{"formula": "Ga5P3As2", "sg": "I-4m2", "xc": "GFN1-xTB (tight binding)", "volume of the conventional unit cell [Å³]": 461.2, "number of formula units Z": 2, "volume per atom [Å³]": 23.06}